DFT results

Formula & Space group & Theory & Result & experiment \\
\hline
calcium boride (CaB6) & Pm-3m & GGA-PBEsol & lowest optical phonon at the zone centre (negative if imaginary) 122.8 cm⁻¹; mean linear thermal expansion coefficient at 300 K 5.440 10⁻⁶/K; mean Grüneisen parameter at 300 K 1.130; heat capacity at constant pressure at 300 K 94.71 J/(mol K); entropy at 298.15 K 84.07 J/(mol K) & linear thermal expansion coefficient = 6.5 10⁻⁶/K (293 to 1073 K), standard entropy = 18.47 cal/(mol K) (298 K) \\
erbium aluminum tungsten oxide (ErAlWO6) & P312 & PET-OMat, quasi-harmonic to first order, at constant pressure (on a structure that the potential relaxed and DFT didn't) & heat capacity at constant pressure at 300 K by a learned potential 166.5 J/(mol K) & - \\